Calculated properties

- Au5In2Ge [P1, triclinic]: r²SCAN imaginary part of the dielectric constant due to interband transitions at 3 eV 8.9, imaginary part of the dielectric constant due to interband transitions at 5 eV 4.6